{"compound": "AuPdRhZr", "space_group": "Pmmm, no. 47", "method": "r2SCAN", "remark": "metallic, and in good metals electrons carry most of the heat", "Pugh's ductility index (B/G)": 2.24, "longitudinal sound velocity [km s⁻¹]": 4.98, "transverse elastic wave velocity vt [km s⁻¹]": 2.64, "average sound speed v_avg [km s⁻¹]": 2.95, "T_Debye [K]": 346, "amorphous limit of the lattice thermal conductivity [W m-1 K-1]": 0.89}
{"compound": "Li4CuOsO6", "space_group": "C2", "method": "r2SCAN", "net magnetization [μ_B/atom]": 0.08}
{"compound": "LaRuZn4", "space_group": "F-43m, no. 216", "method": "PET-OMAD-S (machine-learned potential)", "lowest optical phonon frequency at Γ (imaginary shown as negative) [cm⁻¹]": 59.67}
{"compound": "KO2Sc", "space_group": "P6_3/mmc, no. 194", "system": "S at the O position (S(O)), 1 in 16", "method": "SCAN+rVV10", "theoretical largest spacing between adjacent energy levels near the Fermi level [eV]": 3.627, "theoretical occupied-unoccupied gap [eV]": 3.627}
{"compound": "CuIn3Nd2", "space_group": "P3m1, no. 156", "method": "r2SCAN", "shear modulus [GPa]": 41, "Young's modulus E [GPa]": 102}
{"compound": "GeIn2S4(301) slab", "space_group": "Pnma, no. 62", "system": "outermost layer 2 S, subsurface 2 S and In", "method": "r2SCAN", "ESS − EV (filled surface states) [eV]": 0.12, "direction-averaged surface stress (tensile positive) [N/m]": 0.6}
{"compound": "MgNbO6Sr2", "space_group": "C2/m, no. 12", "system": "-1.5% biaxial strain in the (001) plane", "method": "r2SCAN", "mean atomic volume [A^3/atom]": 12.6}
{"compound": "BaCu2MgP2", "space_group": "P-3m1, no. 164", "method": "r2SCAN", "mean atomic volume [A^3/atom]": 18.7}
{"compound": "chalcopyrite AsGa2P", "system": "p-type carriers", "method": "r²SCAN+SOC", "thermopower at room temperature for a doping level of 1e+18 cm⁻³ [uV/K]": 460, "thermopower at room temperature for a doping level of 1e+19 cm⁻³ [uV/K]": 269, "thermopower at room temperature for a doping level of 1e+20 cm⁻³ [uV/K]": 118, "thermopower at room temperature for a doping level of 1e+21 cm⁻³ [uV/K]": 41}
{"compound": "Br3CsRbTl", "space_group": "P2_1/m, no. 11", "method": "r²SCAN+rVV10 shifted to the HSE06 gap", "direct absorption onset at α = 1 μm⁻¹ [eV]": 4.19, "theoretical optical absorption onset relative to Eg [eV]": 0.11, "direct absorption onset at α = 10 μm⁻¹ [eV]": 4.89, "589 nm absorption coefficient due to k-conserving transitions [per μm]": 0.00, "ideal solar cell efficiency for a 0.5 μm thick absorber with direct absorption only [%]": 0.0}
{"compound": "TaTiW8", "space_group": "P-1, no. 2", "method": "r2SCAN", "lowest optical phonon frequency at Γ (imaginary shown as negative) [cm⁻¹]": 133.0}
{"compound": "CrSiZr", "space_group": "I4/mmm, no. 139", "method": "r2SCAN", "net magnetization [μ_B/atom]": 0.00}